DFT results

TiNF in Pmmn by r2SCAN+rVV10 => formation enthalpy -2.52 eV atom⁻¹
perovskite NdRhO3 in Pnma by r2SCAN => formation enthalpy -2.35 eV atom⁻¹
SnTiMnO₆ in P4₂nm by r2SCAN+U => formation enthalpy -2.33 eV atom⁻¹
PtPdBa₄ in C2/m by r2SCAN+rVV10 => formation enthalpy -0.54 eV atom⁻¹
CaB₂Se₄ in Cccm by r2SCAN => formation enthalpy -0.77 eV atom⁻¹
Ca₄Sb₃ in I4̄3d by r2SCAN+rVV10 => formation enthalpy -1.18 eV atom⁻¹
InₓDy₁₋ₓTaO₄ (x = 0.5) in P2/c, random solid solution by r2SCAN => formation enthalpy -3.09 eV atom⁻¹
HgCd3S2Te2 in P3m1 by SevenNet-l3i5 (machine-learned potential) => formation enthalpy -0.42 eV atom⁻¹
C54 Al₂Ru by r2SCAN => formation enthalpy -0.77 eV atom⁻¹
Sn₂AlAg₈ in P1̄ by r2SCAN => formation enthalpy 0.04 eV atom⁻¹
Rh₂Cr in P6₃/mmc by vdW-DF2 => formation enthalpy -0.06 eV atom⁻¹
AuMgCa₄ in F4̄3m by r2SCAN+SOC => formation enthalpy -0.38 eV atom⁻¹
Y₂Pb₂O₇ in Fd3̄m by r2SCAN => formation enthalpy -2.32 eV atom⁻¹
RhCoCr₂ in I4/mmm by r2SCAN => formation enthalpy 0.04 eV atom⁻¹
Sn7WO16 in R-3 by r2SCANh => formation enthalpy -1.75 eV atom⁻¹
NbTl₂Br₆ in P2₁/c by r2SCAN+rVV10 => formation enthalpy -1.04 eV atom⁻¹